Simulation summary

DFT (r2SCAN) predicts that PdIn5S8 (F-43m) has a m(Pd) of 0.50 Bohr magnetons.

r²SCAN+SOC predicts that Mg2 S8 Sc3 V1 (R-3m, #166) has a V orbital moment for magnetization along [110] of -0.033 Bohr magnetons.

DFT (PBEsol) predicts that C6 Mo3 Si2 Ti1 (P3m1, #156) (-1.5% uniaxial deformation along [0001]) has a mean atomic volume of 11.8 Å3/atom.

r²SCAN+SOC gives C6H7N5O4S (P-1, #2) a spin-splitting energy ΔE (VB) of 0.00 meV, a valence-band spin-splitting constant of 0.00 eV Å, a conduction-band spin splitting of 0.00 meV and a linear spin-splitting coefficient of the conduction band of 0.00 eV Å.

r²SCAN+rVV10 gives Sr2CoGe (R3m) (+2% uniaxial strain along [0001]) a density of electronic states g(E) within roughly 0.2 eV on either side of the Fermi level of 0.986 states/eV per atom, an E_strained − E_unstrained of 1.619 meV/atom and a uniaxial stress σ (positive in tension) of 0.862 GPa.

DFT (r2SCAN) gives Hg4S2SeTe (Cm) a formation energy of -0.20 eV/atom.

DFT (r2SCAN) predicts that Be1 Hg2 Pb1 Te4 (R3m, #160) has a hole effective mass mh* harmonically averaged over directions of 0.240 m0.

DFT (r2SCAN) predicts that Al3 Co1 (C2/m, #12) has a stiffness matrix element C46 of -11.8 GPa.

DFT (r2SCAN) predicts that MgGa2SiN4 (I-42m) (at 600 K) has a κ_lat (a axis) of 37 W/m·K, a κph ∥ b of 37 W/m·K and a c-axis lattice thermal conductivity of 33 W/m·K.

DFT (r2SCAN) predicts that Au5 Ga1 Pd6 (Immm, #71) has an unscreened free-electron (Drude) plasma energy of 5.51 eV, a plasmonic FOM (−Re ε/Im ε) at 633 nm of 0.48, a total solar absorptance of an opaque surface of 36 %, a luminous transmittance of a 10 nm thick film of 27 %, a bandwidth of hyperbolic dispersion of 0.00 eV and an average interband ε₂ between 800 and 2500 nm of 31.

DFT (r2SCAN) gives Au4 Ba3 In4 (I-43m, #217) an optical reflectivity R at 450 nm of 54 %, an optical reflectivity R at 550 nm of 53 %, an optical reflectivity R at 633 nm of 46 % and an optical reflectivity R at 650 nm of 46 %.

DFT (r2SCAN) gives the Ca2 Cu6 La1 (11-21) surface (P6/mmm, #191) (terminated by 3 Cu, with Ca2La beneath) a displacement of surface copper atoms away from the middle of the slab of -0.21 Å.

r²SCAN shifted to the HSE06 gap+SOC predicts that BiAuSnTe3 (P21/m) has a computed absorption onset relative to the band gap of 0.22 eV, a direct absorption onset at α = 10 μm⁻¹ of 0.94 eV, an α at 589 nm (direct transitions only) of 68 per μm and an ideal solar cell efficiency for a 0.5 μm thick absorber with direct absorption only of 18.0 %.

r²SCAN with HSE06 band edges predicts that F on S's site in CuNiSbS3 (P212121) (site 4a at 0.21 0.13 0.91) has a transition level ε(0/+) measured from the VBM of 0.73 eV, a transition level ε(0/+) measured down from the CBM of 0.69 eV, a transition level ε(-/0) measured from the VBM of 1.19 eV and a transition level ε(-/0) measured down from the CBM of 0.23 eV.

DFT (r2SCAN) gives RaTeO4 (Pbcn) a mean atomic volume of 18.1 Å3/atom.

DFT (r2SCAN) gives Pt1 Rh2 Sc4 Sn1 (R-3m, #166) a bandwidth of hyperbolic dispersion of 0.00 eV and an average interband ε₂ between 800 and 2500 nm of 34.

DFT (r2SCAN) predicts that Ca2NbO3N (Cmc21) has a shear modulus μ of 50.6 GPa, a tensile modulus of 132 GPa, a transverse contraction ratio of 0.30, a density of 3.95 g/cm³, a bulk modulus under hydrostatic loading of 107 GPa and an elastic anisotropy index Aᵁ of 0.81.

DFT (r2SCAN) predicts that Au2 N1 O1 Sc6 (Fm-3m, #225) has a mean Bader atomic volume of scandium of 11.1 Å³, a mean Bader atomic volume of gold of 37.2 Å³, a mean Bader atomic volume of oxygen of 11.9 Å³ and a mean Bader atomic volume of nitrogen of 13.4 Å³.

DFT (r2SCAN) predicts that the 119Sn Mössbauer spectrum of Pt1 Sn4 Sr1 (Cmcm, #63) has a ⟨δ⟩ relative to CaSnO3 or SnO2 of 2.39 mm/s.

r²SCAN+U gives Cd1 Mo1 Np1 O6 (P42nm, #102) an E_VBM − E_VBM(opposite spin) of 1.94 eV and a spin splitting between the conduction band edges of 0.77 eV.

hybrid DFT (HSE06) predicts that Al1 Ga3 N3 P1 (R3m, #160) (biaxially strained by -0.5% in the (0001) plane) has a computed Eg of 0.91 eV.

DFT (r2SCAN) gives K2NiF4-type Ba2SnO4 a r²SCAN-calculated energy gap at 300 K of 2.78 eV.

optPBE-vdW gives Co2 Fe1 Sn1 (P4/mmm, #123) (biaxially strained by -0.8% in the (001) plane) a density of electronic states g(E) within roughly 0.2 eV on either side of the Fermi level of 0.890 states/eV per atom, an average Fermi velocity of 2.471 10⁵ m/s, a spin polarization near the Fermi level of -53.06 %, a maximum atom-resolved spin moment of 2.803 Bohr magnetons, an E_strained − E_unstrained of 1.016 meV/atom and an average in-plane normal stress (+ tensile, − compressive) of -0.921 GPa.

r²SCAN+rVV10 gives C16H20Co3N14O12 (P-1, #2) an average electron effective mass of 17.00 m0.

DFT (r2SCAN) gives Ba1 Sr8 (C2/m, #12) a stiffness matrix element C44 of 11.2 GPa, a stiffness matrix element C55 of 8.1 GPa, a stiffness matrix element C66 of 11.4 GPa, a stiffness matrix element C15 of -5.8 GPa, a stiffness matrix element C25 of -0.3 GPa and a stiffness matrix element C35 of 4.6 GPa.

DFT (r2SCAN) gives P in place of Si at the interface of SiO2 on Si(001), graded model (1.69×10¹⁴ per cm²) (remark: energies inside the oxide are probably several eV too high; an idealized interface; this method failed its lab check) an energy difference ΔE for Si-site substitution in bulk-like Si, measured from the main interface site of 0.16 eV, a relative energy ΔE (Si site, Si atomic layer 6, main interface site = 0) of 0.20 eV, an energy for Si-site substitution in the third atomic layer of Si with respect to the main interfacial site of 0.11 eV, a ΔE (substituting for Si in Si atomic layer 2, relative to the main interface site) of 0.00 eV, an energy of the substitutional solute in the first atomic layer on the Si side, relative to the primary interface site of 1.34 eV and an E_rel (Si site, SiO2 interior, main interface site = 0) of 4.79 eV.

r²SCAN+rVV10 gives ordered AlSb0.25As0.75 (P-43m, #215) (remark: without LO-TO splitting) a highest-frequency Γ mode without LO–TO splitting of 395 cm⁻¹.

DFT (r2SCAN) predicts that the Fe3 Ge1 (111) surface (Fm-3m, #225) (terminated by half a plane of Ge, with Fe beneath) has a work function φ of 4.55 eV.

r²SCAN+U gives Hf1 O6 V2 (Pbcn, #60) a mean atomic volume of 10.2 Å3/atom.

r²SCAN+rVV10 gives B1 Br3 Rb1 (Pnnm, #58) an E above hull of 6 meV/atom, an E_coh per atom of 3.46 eV/atom and a density of 3.95 g/cm³.

r²SCAN+rVV10 predicts that Br2 Cl4 Se1 Tl2 (I4/mmm, #139) has an electron effective mass in the ab plane of 0.56 m0 and an electron effective mass along the c axis of 0.37 m0.

r²SCAN+rVV10 predicts that amorphous Ge20Ag11Se47S22 (remark: a learned potential made the glass) has a density of 4.375 g/cm³, a tensile modulus of 19.461 GPa, a mean coordination number (MCN) of 2.913, a bond length averaged over all bonds of 2.428 Å and a formation energy of -0.111 eV/atom.